First-principles data

Formula	Symmetry	Theory	Remark	Net moment [μB/formula unit]
hexagonal HfMnB	P-62m	optB88-vdW	another spin order may be lower	1.43
MgGeAs2	I-42d	r2SCAN+rVV10	-	0.00
monoclinic ZrTiWN$_{4}$	P2/m	r2SCAN meta-GGA	-	0.00
tetragonal Mn$_{6}$AuZnN$_{2}$	P4/mmm	DFT (PBEsol)	another spin order may be lower	9.80
tetragonal Mg$_{3}$NiPd$_{2}$Sn$_{3}$	I-4m2	r2SCAN meta-GGA	-	0.00
monoclinic CsNi(CN)$_{3}$	C2	r2SCAN meta-GGA	-	0.00
CeCuOS	P4/nmm	HSE06+SOC	-	0.84
rhombohedral RbLuTeS	R3m	r2SCAN+rVV10	-	0.00